Simulation summary

Calculations on electron carriers in MgSb2F12 (P-1, no. 2) with HSE06 + spin-orbit coupling yield a thermoelectric power at 300 K and a carrier density of 1e+18 cm⁻³ of -460 μV K⁻¹, a thermoelectric power at 300 K and a carrier density of 1e+19 cm⁻³ of -265 μV K⁻¹, a thermoelectric power at 300 K and a carrier density of 1e+20 cm⁻³ of -100 μV K⁻¹ and a thermoelectric power at 300 K and a carrier density of 1e+21 cm⁻³ of -23 μV K⁻¹.

Calculations on ZrOs2 on top of GaN(000-1) with r2SCAN yield an interface energy per unit area of -0.62 J/m2.

Calculations on Nb3Fe7CoAl (P3m1) with r2SCAN yield a modulus of rigidity of 85.2 GPa, a Young's modulus of 220 GPa, a lateral contraction ratio ν of 0.29, a theoretical density of 7.83 g/cm³, an inverse volume compressibility of 174 GPa and a universal elastic anisotropy index of 0.10.

With r2SCAN + spin-orbit coupling, we obtain for RhSc3C4 (C2/m, no. 12) (remark: The undoped crystal's own electrons and holes change the coefficient by 10 μV/K or more up to 10²¹ per cm³ at 300 K, up to 10²¹ at 600 K and up to 10²¹ at 900 K, and the second set's often at heavier doping and lower temperature too. Those values hang on the overlap, and on giving electrons and holes the same relaxation time. r2SCAN can close a real gap) an intrinsic S at T = 300 K (DOS scattering model) of -33 μV K⁻¹, an intrinsic S at T = 600 K (DOS scattering model) of -34 μV K⁻¹ and an intrinsic S at T = 900 K (DOS scattering model) of -29 μV K⁻¹.